{"compound": "Na2Zn2SiS5", "space_group": "P21", "method": "DFT-r2SCAN", "largest coupling of a longitudinal thickness vibration [%]": 4.4, "largest longitudinal piezoelectric strain coefficient [pC/N]": 11.2, "largest longitudinal piezoelectric stress coefficient [C/m²]": 0.46, "largest transverse coefficient e31,f of a clamped film [C/m²]": 0.54, "largest longitudinal piezoelectric voltage coefficient [mV m/N]": 142.1, "largest harvesting figure e31,f²/ε [GPa]": 4.0}